Computed values

Formula  Space group  Theory  Result
skutterudite Sn3Ir2Te3  -  r2SCAN+rVV10  elastic modulus c11 172 GPa; elastic modulus c12 54.5 GPa; elastic modulus c13 65.1 GPa; elastic modulus c33 165 GPa; elastic modulus c44 67.4 GPa; elastic modulus c14 13.0 GPa
Sr6IrZn  C2/m  r2SCAN+rVV10  elastic modulus c44 7.3 GPa; elastic modulus c55 12.0 GPa; elastic modulus c66 7.4 GPa; elastic modulus c15 -5.6 GPa; elastic modulus c25 2.0 GPa; elastic modulus c35 -3.7 GPa
BaZn2Al5  Immm  r2SCAN  elastic modulus c11 83.0 GPa; elastic modulus c12 40.8 GPa; elastic modulus c13 41.4 GPa; elastic modulus c22 163 GPa; elastic modulus c23 21.7 GPa; elastic modulus c33 124 GPa
In3GaSb4  P-43m  r2SCAN+rVV10  elastic modulus c11 69.8 GPa; elastic modulus c12 36.7 GPa; elastic modulus c44 31.9 GPa
Nb2SiTe4  P2_1/c  r2SCAN+rVV10  elastic modulus c11 151 GPa; elastic modulus c12 38.6 GPa; elastic modulus c13 9.1 GPa; elastic modulus c22 150 GPa; elastic modulus c23 12.6 GPa; elastic modulus c33 36.7 GPa
HfZrPd2  Amm2  r2SCAN  elastic modulus c11 229 GPa; elastic modulus c12 141 GPa; elastic modulus c13 132 GPa; elastic modulus c22 175 GPa; elastic modulus c23 106 GPa; elastic modulus c33 241 GPa
Sc5InSi2  I4/mcm  r2SCAN  elastic modulus c11 162 GPa; elastic modulus c12 28.6 GPa; elastic modulus c13 54.0 GPa; elastic modulus c33 116 GPa; elastic modulus c44 62.4 GPa; elastic modulus c66 51.1 GPa
Cs2SiSe4  C2/m  r2SCAN+rVV10  elastic modulus c11 34.8 GPa; elastic modulus c12 7.8 GPa; elastic modulus c13 12.0 GPa; elastic modulus c22 32.7 GPa; elastic modulus c23 6.4 GPa; elastic modulus c33 30.8 GPa
Mg2TeS  R3m  r2SCAN+rVV10 and r2SCAN  elastic modulus c11 73.8 GPa; elastic modulus c12 34.0 GPa; elastic modulus c13 30.4 GPa; elastic modulus c33 82.6 GPa; elastic modulus c44 13.1 GPa; elastic modulus c14 -6.8 GPa
TiPt4  P4/mmm  r2SCAN  elastic modulus c11 358 GPa; elastic modulus c12 211 GPa; elastic modulus c13 203 GPa; elastic modulus c33 359 GPa; elastic modulus c44 120 GPa; elastic modulus c66 141 GPa
CoPt5P  P4/mmm  r2SCAN  elastic modulus c11 329 GPa; elastic modulus c12 223 GPa; elastic modulus c13 167 GPa; elastic modulus c33 353 GPa; elastic modulus c44 71.4 GPa; elastic modulus c66 144 GPa
In3WO7  P1  r2SCAN+U  elastic modulus c44 85.2 GPa; elastic modulus c55 74.0 GPa; elastic modulus c66 76.5 GPa; elastic modulus c14 -1.0 GPa; elastic modulus c15 -1.0 GPa; elastic modulus c16 36.0 GPa
La8IrAl2  C2/m  r2SCAN  elastic modulus c44 14.4 GPa; elastic modulus c55 13.3 GPa; elastic modulus c66 23.1 GPa; elastic modulus c15 -8.3 GPa; elastic modulus c25 5.9 GPa; elastic modulus c35 -0.4 GPa
Mn3Al2B2  Cmmm  r2SCAN  elastic modulus c44 138 GPa; elastic modulus c55 139 GPa; elastic modulus c66 138 GPa
C2H8Li2N10O3  P-1  r2SCAN+rVV10  elastic modulus c45 -5.2 GPa; elastic modulus c46 0.5 GPa; elastic modulus c56 1.2 GPa
InGaO3  R-3  r2SCAN  elastic modulus c15 21.6 GPa
Pt2ZnGa4  R-3m  r2SCAN  elastic modulus c11 59.7 GPa; elastic modulus c12 45.6 GPa; elastic modulus c13 72.0 GPa; elastic modulus c33 219 GPa; elastic modulus c44 13.8 GPa
SrCa3Cu  P2_1/m  r2SCAN  elastic modulus c46 1.2 GPa
Ta5W3  P4/mmm  r2SCAN  elastic modulus c11 358 GPa; elastic modulus c12 174 GPa; elastic modulus c13 185 GPa; elastic modulus c33 346 GPa; elastic modulus c44 55.2 GPa; elastic modulus c66 52.0 GPa
Rb2VBr6  Immm  r2SCAN+U+rVV10  elastic modulus c44 12.4 GPa; elastic modulus c55 11.4 GPa; elastic modulus c66 2.2 GPa
NiFeSi2O6  C2/c  r2SCAN+U  elastic modulus c46 10.8 GPa
MgPt7  Fm-3m  r2SCAN  elastic modulus c11 316 GPa; elastic modulus c12 204 GPa; elastic modulus c44 87.1 GPa
Sc2Mn2GeSiC  Cm  r2SCAN  elastic modulus c11 186 GPa; elastic modulus c12 62.9 GPa; elastic modulus c13 46.5 GPa; elastic modulus c22 162 GPa; elastic modulus c23 97.2 GPa; elastic modulus c33 189 GPa
SrCu2GeS4  C2  r2SCAN  elastic modulus c46 -3.3 GPa
YScNi4  F-43m  r2SCAN  elastic modulus c11 198 GPa; elastic modulus c12 112 GPa; elastic modulus c44 68.0 GPa
BaSr2TeO6  P21/c  r2SCAN  elastic modulus c44 41.8 GPa; elastic modulus c55 47.4 GPa; elastic modulus c66 44.2 GPa; elastic modulus c15 -2.0 GPa; elastic modulus c25 -13.6 GPa; elastic modulus c35 16.8 GPa
CaAu4Si2  Cmmm  r2SCAN  elastic modulus c44 35.2 GPa; elastic modulus c55 10.7 GPa; elastic modulus c66 37.7 GPa
ZrVO4  P2/c  r2SCAN+U  elastic modulus c44 89.7 GPa; elastic modulus c55 95.8 GPa; elastic modulus c66 95.1 GPa; elastic modulus c15 11.4 GPa; elastic modulus c25 -8.5 GPa; elastic modulus c35 -14.7 GPa
SrAu(SeO3)2  C2/c  r2SCAN  elastic modulus c11 44.3 GPa; elastic modulus c12 29.4 GPa; elastic modulus c13 30.8 GPa; elastic modulus c22 104 GPa; elastic modulus c23 59.7 GPa; elastic modulus c33 86.8 GPa
Mg3Zn2In2  C2/m  r2SCAN  elastic modulus c46 -4.7 GPa
FeP4  C222_1  r2SCAN  elastic modulus c11 372 GPa; elastic modulus c12 93.5 GPa; elastic modulus c13 32.4 GPa; elastic modulus c22 313 GPa; elastic modulus c23 16.0 GPa; elastic modulus c33 358 GPa
La4Ag3Au  Pm  r2SCAN  elastic modulus c44 21.7 GPa; elastic modulus c55 11.4 GPa; elastic modulus c66 17.9 GPa; elastic modulus c15 0.3 GPa; elastic modulus c25 0.1 GPa; elastic modulus c35 -0.5 GPa